{"compound": "Fe₄Hf₃Sc", "space_group": "No. 166", "system": "Mössbauer hyperfine parameters of 57Fe", "method": "r²SCAN", "site-averaged ⁵⁷Fe isomer shift δIS referenced to bcc iron [mm/s]": -0.15}